ordered BeTe$_{0.75}$Se$_{0.25}$ in P$\bar{4}$m2 / r2SCAN meta-GGA / E$_{f}$ -0.56 eV per atom
AgMgSn2Se4 in P2/m / r2SCAN meta-GGA / bare conduction-electron plasma energy E$_{p}$ 3.02 eV / minimum Drude plasma frequency over polarization directions 2.69 eV / lowest plasmon energy 15.90 eV / onset of interband transitions 0.62 eV / solar absorptance of an opaque sample 63 % / T$_{lum}$ (film thickness 10 nm) 44 %
AlSiAs$_{3}$ in Pnma / r2SCAN meta-GGA / average electron effective mass 0.28 m_0
BaIrGa in P6$_{3}$/mmc / r2SCAN meta-GGA / E$_{f}$ -0.51 eV per atom
AgMgGaSe$_{3}$ in Cm / r2SCAN+rVV10 shifted to the HSE06 gap / calculated blueshift of the absorption onset from the bandgap 0.19 eV / energy at which direct absorption first reaches 10 per micrometre 3.18 eV / absorption coefficient at 589 nm from direct transitions 4.0 per μm / theoretical maximum power conversion efficiency of a 0.5 μm thick solar cell from direct absorption 26.1 %
CaYbBr$_{4}$ in Cmmm / r2SCAN+rVV10 / Yb 5d electron count per atom (filled states) 1.0 / occupied Yb 5d band centre relative to the VBM -5.60 eV / Yb 4f electron count per atom (filled states) 14 / occupied Yb 4f band centre relative to the VBM -0.06 eV / Br 4p electron count per atom (filled states) 5.5 / occupied Br 4p band centre relative to the VBM -5.30 eV
copper monobromide-IV / r2SCAN+rVV10 / elastic stiffness C11 57.5 GPa / elastic stiffness C12 14.8 GPa / elastic stiffness C13 17.5 GPa / elastic stiffness C33 25.0 GPa / elastic stiffness C44 12.5 GPa / elastic stiffness C66 5.6 GPa
non-crystalline Ge-Te-Se (35 at.% Te and 15 at.% Se, balance Ge) / r2SCAN with HSE06's shift (remark: a learned potential made the glass) / index of refraction (n) for 1550 nm light 4.355
non-crystalline Se-Ge-Si (36 at.% Ge and 9 at.% Si, balance Se) / HSE06 hybrid DFT (remark: a learned potential made the glass) / calculated energy gap excluding band tails 2.142 eV
InGaBi in I4mm / r2SCAN+rVV10 / absorptive part of the interband relative permittivity at 0.5 eV 52 / absorptive part of the interband relative permittivity at 0.75 eV 44 / absorptive part of the interband relative permittivity at 1 eV 76 / absorptive part of the interband relative permittivity at 1.25 eV 70 / absorptive part of the interband relative permittivity at 1.5 eV 49 / absorptive part of the interband relative permittivity at 2 eV 34
InAs0.625P0.375/In0.8125Al0.1875As on InAs0.625P0.375(110) / HSE06 + SOC / E$_{c}$(In$_{0.8125}$Al$_{0.1875}$As) - E$_{c}$(InAs$_{0.625}$P$_{0.375}$) 0.075 eV / E$_{v}$(InAs$_{0.625}$P$_{0.375}$) - E$_{v}$(In$_{0.8125}$Al$_{0.1875}$As) -0.040 eV / calculated band gap E$_{g}$ of InAs$_{0.625}$P$_{0.375}$ 0.673 eV / calculated band gap E$_{g}$ of In$_{0.8125}$Al$_{0.1875}$As 0.707 eV
ferroelectric orthorhombic hafnium oxide (110) deposited on tetragonal AlGaAs$_{2}$(100) [zincblende (110)] / r2SCAN+rVV10 / ideal work of separation 1.24 J/m2 / shortest film–substrate distance 1.74 Å / interface dipole Δ -1.60 eV
V2Al in Fmmm / r2SCAN meta-GGA / D(E) averaged from about 0.2 eV below to about 0.2 eV above E$_{F}$ 0.788 states/eV per atom / average v$_{F}$ 3.254 10⁵ m/s / polycrystalline shear modulus in the Voigt-Reuss-Hill approximation 78.08 GPa / Hill-averaged Young's modulus 202.6 GPa / ΔE relative to I4/mmm 41.90 meV per atom / VRH Poisson's ratio 0.297
tetragonal Y$_{2}$BiO$_{2}$(001) deposited on rock-salt lithium fluoride (100) / r2SCAN+rVV10 / shortest film–substrate distance 3.41 Å / interface dipole Δ 0.255 eV
Cu$_{2}$InGaS$_{4}$ in I$\bar{4}$ / r2SCAN + SOC (remark: The undoped crystal's own electrons and holes change the coefficient by 10 μV/K or more up to 10¹⁹ per cm³ at 900 K, and the second set's often at heavier doping and lower temperature too. Those values hang on the gap, and on giving electrons and holes the same relaxation time. r2SCAN usually makes a gap too narrow. HSE06 gives these bands a gap of 1.67 eV) / ratio of a-axis electrical conductivity to relaxation time at 600 K without doping 0.0030 ×10¹⁸ per Ω m s / ratio of a-axis electrical conductivity to relaxation time at 900 K without doping 0.072 ×10¹⁸ per Ω m s / intrinsic c-axis conductivity per unit relaxation time (σ$_{c}$/τ) at T = 600 K 0.0029 ×10¹⁸ per Ω m s / intrinsic c-axis conductivity per unit relaxation time (σ$_{c}$/τ) at T = 900 K 0.070 ×10¹⁸ per Ω m s
YCuZnGa$_{2}$ in I4mm / PET-OMat-S (machine-learned potential) / E$_{f}$ -0.43 eV per atom
Ag$_{2}$MnAuCl$_{6}$ in P1 / r2SCAN+U+rVV10 / volume 23.4 Å3/atom
GeOF$_{2}$ in Pna2$_{1}$ / HSE06 hybrid DFT / calculated energy band gap 6.62 eV
TiSn6F16 in C2/c / r2SCAN+rVV10 / average on-site force constant of Ti 473 N/m / average on-site force constant of Sn 150 N/m / average on-site force constant of F 94 N/m
WTi5 in C2/m / r2SCAN meta-GGA / lowest optical phonon frequency at Γ (imaginary shown as negative) 57.41 cm⁻¹
C$_{4}$H$_{6}$MnN$_{6}$O$_{3}$ in P2$_{1}$/c / r2SCAN+rVV10 / vibrational free energy at 50 K 169 meV per atom / vibrational free energy at 100 K 167 meV per atom / vibrational free energy at 200 K 158 meV per atom / vibrational free energy at 298 K 144 meV per atom / vibrational free energy at 600 K 73 meV per atom / vibrational free energy at 1000 K -65 meV per atom
WFeCo$_{2}$ in P4/mmm / r2SCAN meta-GGA / absorptive part of the interband relative permittivity at 3 eV 30 / absorptive part of the interband relative permittivity at 5 eV 8.7
KPb$_{2}$SbCl$_{8}$ in P2/m / r2SCAN+rVV10 / valence-band separation E$_{v1}$ − E$_{v2}$ 1.05 eV
cubic cadmium selenide (110) deposited on orthorhombic LaOS(201) / r2SCAN+rVV10 / ideal work of separation 0.658 J/m2 / shortest film–substrate distance 2.16 Å / interface dipole Δ 0.884 eV
Ba6IrPdAu2 in R3 / r2SCAN meta-GGA / Au 5d electron count per atom (filled states) 9.9 / E$_{F}$-referenced center of mass of the occupied Au 5d partial DOS -4.69 eV
Ag$_{6}$SbAsS$_{6}$ in R3 / r2SCAN + SOC / ratio of a-axis electrical conductivity to relaxation time at 600 K without doping 3.4e-05 ×10¹⁸ per Ω m s / ratio of a-axis electrical conductivity to relaxation time at 900 K without doping 0.0035 ×10¹⁸ per Ω m s / intrinsic c-axis conductivity per unit relaxation time (σ$_{c}$/τ) at T = 600 K 2.5e-05 ×10¹⁸ per Ω m s / intrinsic c-axis conductivity per unit relaxation time (σ$_{c}$/τ) at T = 900 K 0.0026 ×10¹⁸ per Ω m s
epidote (Ca$_{2}$FeAl$_{2}$Si$_{3}$O$_{12}$(OH)) / HSE06 hybrid DFT / calculated energy band gap 3.75 eV
BaAuAlSn$_{2}$ in I4mm / r2SCAN meta-GGA / nearest-neighbour Au–Al distance 2.50 Å / nearest-neighbour Au–Sn distance 2.87 Å / nearest-neighbour Ba–Al distance 3.64 Å
AuSc4Se3 in P2/c / r2SCAN meta-GGA / volume 20.8 Å3/atom
ScHfZn$_{4}$ in F$\bar{4}$3m / r2SCAN meta-GGA / λ at the reflectance dip 390 nm / reflectivity at the dip 36 %
Zr$_{2}$MoPd in P4/mmm / r2SCAN meta-GGA / volume 18.5 Å3/atom
Hf$_{2}$Ni$_{2}$Ir$_{4}$B in I4/mmm / r2SCAN meta-GGA / DOS(E$_{F}$) 0.41 per eV per atom